DFT results

## Pd<sub>16</sub>S<sub>7</sub> (I-43m)
r²SCAN results
single-axis rms displacement u<sub>rms</sub> (Pd, 0 K): 0.039 Å
single-axis rms displacement u<sub>rms</sub> (S, 0 K): 0.049 Å

## SrSb (P-62m)
r2SCAN+rVV10 results
single-axis rms displacement u<sub>rms</sub> (Sr, 0 K): 0.045 Å
single-axis rms displacement u<sub>rms</sub> (Sb, 0 K): 0.041 Å

## monoclinic CsEuAsS3 (P2_1/c, monoclinic)
r2SCAN+rVV10 results
single-axis rms displacement u<sub>rms</sub> (Cs, 0 K): 0.049 Å
single-axis rms displacement u<sub>rms</sub> (Eu, 0 K): 0.044 Å
single-axis rms displacement u<sub>rms</sub> (As, 0 K): 0.047 Å
single-axis rms displacement u<sub>rms</sub> (S, 0 K): 0.061 Å

## spinel magnesium thioindate
r²SCAN results
single-axis rms displacement u<sub>rms</sub> (Mg, 0 K): 0.058 Å
single-axis rms displacement u<sub>rms</sub> (In, 0 K): 0.041 Å
single-axis rms displacement u<sub>rms</sub> (S, 0 K): 0.051 Å

## CoAs2O4 (P42/m)
r2SCAN+U results
single-axis rms displacement u<sub>rms</sub> (Co, 0 K): 0.042 Å
single-axis rms displacement u<sub>rms</sub> (As, 0 K): 0.040 Å
single-axis rms displacement u<sub>rms</sub> (O, 0 K): 0.060 Å

## K4SnTe2Se2 (Pnma)
r2SCAN+rVV10 results
single-axis rms displacement u<sub>rms</sub> (K, 0 K): 0.071 Å
single-axis rms displacement u<sub>rms</sub> (Sn, 0 K): 0.042 Å
single-axis rms displacement u<sub>rms</sub> (Te, 0 K): 0.049 Å
single-axis rms displacement u<sub>rms</sub> (Se, 0 K): 0.052 Å

## Al2TiBr8 (C2/c)
r2SCAN+U+rVV10 results
single-axis rms displacement u<sub>rms</sub> (Al, 0 K): 0.056 Å
single-axis rms displacement u<sub>rms</sub> (Ti, 0 K): 0.053 Å
single-axis rms displacement u<sub>rms</sub> (Br, 0 K): 0.055 Å

## orthorhombic Cu<sub>2</sub>MnGeSe<sub>4</sub>
r²SCAN results
single-axis rms displacement u<sub>rms</sub> (Cu, 0 K): 0.054 Å
single-axis rms displacement u<sub>rms</sub> (Mn, 0 K): 0.052 Å
single-axis rms displacement u<sub>rms</sub> (Ge, 0 K): 0.042 Å
single-axis rms displacement u<sub>rms</sub> (Se, 0 K): 0.044 Å

## Rb<sub>3</sub>TaO<sub>4</sub> (Pnma)
r²SCAN results
single-axis rms displacement u<sub>rms</sub> (Rb, 0 K): 0.053 Å
single-axis rms displacement u<sub>rms</sub> (Ta, 0 K): 0.036 Å
single-axis rms displacement u<sub>rms</sub> (O, 0 K): 0.074 Å

## Cu<sub>6</sub>Fe<sub>2</sub>SnS<sub>8</sub> (P-4m2)
r²SCAN results
single-axis rms displacement u<sub>rms</sub> (Cu, 0 K): 0.052 Å
single-axis rms displacement u<sub>rms</sub> (Fe, 0 K): 0.044 Å
single-axis rms displacement u<sub>rms</sub> (Sn, 0 K): 0.038 Å
single-axis rms displacement u<sub>rms</sub> (S, 0 K): 0.050 Å

## sulvanite (Cu<sub>3</sub>VS<sub>4</sub>)
r²SCAN results
single-axis rms displacement u<sub>rms</sub> (Cu, 0 K): 0.049 Å
single-axis rms displacement u<sub>rms</sub> (V, 0 K): 0.039 Å
single-axis rms displacement u<sub>rms</sub> (S, 0 K): 0.049 Å

## CsP7 (Pbcm)
r2SCAN+rVV10 results
single-axis rms displacement u<sub>rms</sub> (Cs, 0 K): 0.052 Å
single-axis rms displacement u<sub>rms</sub> (P, 0 K): 0.059 Å